Simulation summary

Crystal	Space group	Theory	Remark	Magnetic moment [μB/formula unit]
Ti5Si2C3 MAX phase	-	DFT-r2SCAN	-	0.00
MgSc2Zr2N5	Immm	DFT-r2SCAN	-	0.00
CuAl2-type iron digermanide	-	DFT-r2SCAN	other calculations of this phase find no net moment	1.69
Nb5VTe4	P4/mmm	r2SCAN+rVV10	the magnetic order is undecided	0.00
paradamite (Zn2(AsO4)(OH))	-	r2SCAN+rVV10	-	0.00
PdGeTe3	R-3m	r2SCAN+rVV10	-	0.00
PdCoNi2	F-43m	LDA (VWN)	another spin order may be lower	3.31
Ni4MnAl3	Im-3m	DFT-PBEsol	not the ground state	3.84
MnAgIn2Se3S	Cm	DFT-r2SCAN	another spin order may be lower	4.38
Zr4AlC2	Cmcm	DFT-r2SCAN	-	0.00
FePd6Ag	P4/mmm	DFT (LDA)	-	4.46
U2Ni3Si6	Cmmm	DFT-r2SCAN	-	0.00
Mg4TaN4	C2/m	DFT-r2SCAN	the magnetic order is undecided	0.24
Ba2RuSnO6	P4/mmm	DFT-PBE	another spin order may be lower	1.89
LiCaAs	Pnma	DFT-r2SCAN	-	0.00
CrFe5C2	P21/m	DFT-PBE	-	7.18